[r2SCAN] Ti2CS (P63/mmc): ρ = 4.66 g/cm^3, energy above the convex hull of competing phases = -55 meV per atom, cohesive energy per atom = 6.41 eV/atom, Fermi-level density of states = 0.24 per eV per atom; vs experimental value: density = 4.62 g/cm³ (211 MAX phase)
[r²SCAN+rVV10 with HSE06 band edges] tetragonal Cu2ZnGeSe4(101)/GaSe(0001) (P6_3/mmc) heterostructure: VBO (film relative to the substrate) = -0.16 eV, CBO (film relative to the substrate) = -1.16 eV
[r²SCAN shifted to the HSE06 gap] GaZn2AgO4 (#121): zero-frequency electronic refractive index = 2.04, electronic dielectric constant = 4.16, n(589 nm) = 2.32, Δn (long-wavelength limit) = 0.020, birefringence value (Δn) at λ = 589 nm = 0.123, absorption threshold for vertical transitions at α = 1 μm⁻¹ = 1.97 eV
[r²SCAN+rVV10] C15H8Br2N2 (#2): Pugh's ratio B/G = 2.91, compressional wave velocity = 2.71 km s⁻¹, transverse acoustic velocity = 1.32 km s⁻¹, average speed of sound = 1.48 km s⁻¹, ΘD = 192 K, minimum phonon thermal conductivity = 0.57 W/mK
[r2SCAN] RhThSi3 (#107): absorption cross section per unit volume of a small sphere in water from 400 to 700 nm = 11 μm²/μm³, absorption cross section per unit volume of a small sphere in water from 700 to 1350 nm = 4.8 μm²/μm³
[PBEsol] Ru4TiGe3 (#139): wavenumber of the lowest-lying optical phonon at the Brillouin zone centre (negative if imaginary) = 109.6 1/cm
[r²SCAN+U] CuEuO2 (#166): real part of the dielectric function at 633 nm = 2.9, imaginary part of the dielectric constant at a wavelength of 633 nm = 1.1
[r²SCAN+rVV10] Ba5OS4 (I4): specific heat at constant volume at 298 K = 0.287 J/(g K)
[r²SCAN + spin-orbit coupling] Rh3V2Nb (#123): mL(V) with spins along the c direction = 0.006 μ_B, orbital magnetic moment of vanadium with spins along the a axis = -0.002 μ_B
[r²SCAN+U] CrNiTeO6 (#163): Ni magnetic moment = 1.74 μ_B, Cr magnetic moment = -1.76 μ_B, O magnetic moment = 0.05 μ_B
[r²SCAN + spin-orbit coupling] Mg2ScO5B (#55), n-type carriers: Seebeck coefficient at 600 K and a carrier concentration of 1e+18 cm⁻³ = -741 uV/K, Seebeck coefficient at 600 K and a carrier concentration of 1e+19 cm⁻³ = -543 uV/K, Seebeck coefficient at 600 K and a carrier concentration of 1e+20 cm⁻³ = -347 uV/K, Seebeck coefficient at 600 K and a carrier concentration of 1e+21 cm⁻³ = -168 uV/K
[r²SCAN+U shifted to the HSE06 gap] Fe3Sr3SbSi2O14 (#150): absorption threshold for vertical transitions at α = 1 μm⁻¹ = 4.40 eV, calculated E_onset − Eg = 0.35 eV, absorption threshold for vertical transitions at α = 10 μm⁻¹ = 4.80 eV, direct contribution to the absorption coefficient at 589 nm = 0.00 per μm, ideal solar conversion efficiency of a 0.5 micron thick PV cell without phonon-assisted absorption = 0.0 %